DFT results

1. Mg6HfO8 (Fm-3m): r²SCAN m*_DOS (electrons) 0.38 m₀, NC (300 K) 5.9e+18 cm^-3, energy separation to the next conduction band 0.82 eV, hole mass 2.6 m₀, valence band DOS mass 15 m₀, valence-band effective DOS at 300 K 1.4e+21 cm^-3
2. tetragonal Cs2ZrBr2F4 (I4/mmm): r2SCAN+rVV10 m*_DOS (electrons) 25 m₀, NC (300 K) 3.2e+21 cm^-3, energy separation to the next conduction band 0.00 eV, hole mass 1.1 m₀, valence band DOS mass 4.8 m₀, valence-band effective DOS at 300 K 2.7e+20 cm^-3
3. trigonal PdIr2O6 (P321): r²SCAN m*_DOS (electrons) 3.2 m₀, NC (300 K) 1.5e+20 cm^-3, E(next same-spin CB) − E(lowest CB) 0.06 eV, energy distance to the bottom of the conduction band of opposite spin 0.05 eV, hole mass 2.9 m₀, valence band DOS mass 4.0 m₀
4. TlMnBrCl2 (P4/mmm): r2SCAN+U+rVV10 m*_DOS (electrons) 0.62 m₀, NC (300 K) 1.2e+19 cm^-3, E(next same-spin CB) − E(lowest CB) 0.42 eV, hole mass 2.2 m₀, valence band DOS mass 7.8 m₀, valence-band effective DOS at 300 K 5.4e+20 cm^-3
5. hexagonal Nd3CoAlS7 (P6_3): r²SCAN m*_DOS (electrons) 5.5 m₀, NC (300 K) 3.2e+20 cm^-3, E(next same-spin CB) − E(lowest CB) 0.40 eV, hole mass 6.3 m₀, valence band DOS mass 5.2 m₀, valence-band effective DOS at 300 K 3e+20 cm^-3
6. monoclinic Bi2MnSe4 (C2/m): r2SCAN+rVV10 m*_DOS (electrons) 0.57 m₀, NC (300 K) 1.1e+19 cm^-3, E(next same-spin CB) − E(lowest CB) 0.09 eV, hole mass 0.65 m₀, valence band DOS mass 0.76 m₀, valence-band effective DOS at 300 K 1.7e+19 cm^-3
7. cubic Sr2RuH6 (Fm-3m): r²SCAN m*_DOS (electrons) 1.6 m₀, NC (300 K) 4.9e+19 cm^-3, energy separation to the next conduction band 1.34 eV, hole mass 22 m₀, valence band DOS mass 36 m₀, valence-band effective DOS at 300 K 5.5e+21 cm^-3
8. Gd3AmZr4O14 (R-3m): r²SCAN m*_DOS (electrons) 5.4 m₀, NC (300 K) 3.1e+20 cm^-3, E(next same-spin CB) − E(lowest CB) 0.88 eV, energy distance to the bottom of the conduction band of opposite spin 0.83 eV, hole mass 22 m₀, valence band DOS mass 11 m₀
9. C13H15NO3 (P-1): r2SCAN+rVV10 m*_DOS (electrons) 13 m₀, NC (300 K) 1.2e+21 cm^-3, energy separation to the next conduction band 0.08 eV, hole mass 7.1 m₀, valence band DOS mass 5.9 m₀, valence-band effective DOS at 300 K 3.6e+20 cm^-3
10. monoclinic K2PuBr4Cl2 (C2/m): r2SCAN+rVV10 m*_DOS (electrons) 10 m₀, NC (300 K) 7.9e+20 cm^-3, E(next same-spin CB) − E(lowest CB) 0.15 eV, energy distance to the bottom of the conduction band of opposite spin 1.10 eV, hole mass 4.1 m₀, valence band DOS mass 5.6 m₀
11. triclinic K2Sb2TeS3 (P1): r2SCAN+rVV10 m*_DOS (electrons) 1.1 m₀, NC (300 K) 2.9e+19 cm^-3, energy separation to the next conduction band 0.22 eV, hole mass 0.80 m₀, valence band DOS mass 1.2 m₀, valence-band effective DOS at 300 K 3.1e+19 cm^-3
12. monoclinic Na2DyBiS4 (P2/m): r²SCAN m*_DOS (electrons) 0.79 m₀, NC (300 K) 1.7e+19 cm^-3, energy separation to the next conduction band 0.28 eV, hole mass 0.67 m₀, valence band DOS mass 0.95 m₀, valence-band effective DOS at 300 K 2.3e+19 cm^-3
13. monoclinic Ba2CeBe2As4 (C2/m): r2SCAN+rVV10 m*_DOS (electrons) 13 m₀, NC (300 K) 1.2e+21 cm^-3, energy separation to the next conduction band 0.04 eV, hole mass 0.94 m₀, valence band DOS mass 1.9 m₀, valence-band effective DOS at 300 K 6.8e+19 cm^-3
14. orthorhombic Rb2PdBr2Cl2 (Pmm2): r2SCAN+rVV10 m*_DOS (electrons) 1.6 m₀, NC (300 K) 5e+19 cm^-3, energy separation to the next conduction band 3.97 eV, hole mass 6.6 m₀, valence band DOS mass 11 m₀, valence-band effective DOS at 300 K 8.6e+20 cm^-3
15. Rb2NbCl4F2 (C2/m): r2SCAN+rVV10 m*_DOS (electrons) 9.6 m₀, NC (300 K) 7.4e+20 cm^-3, E(next same-spin CB) − E(lowest CB) 0.01 eV, valence band DOS mass 17 m₀, valence-band effective DOS at 300 K 1.8e+21 cm^-3, energy separation to the next valence band of the same spin 2.31 eV
16. orthorhombic Ca2InGaSe5 (Cmc2_1): r2SCAN+rVV10 m*_DOS (electrons) 0.50 m₀, NC (300 K) 9e+18 cm^-3, energy separation to the next conduction band 0.29 eV, hole mass 1.3 m₀, valence band DOS mass 2.4 m₀, valence-band effective DOS at 300 K 9.5e+19 cm^-3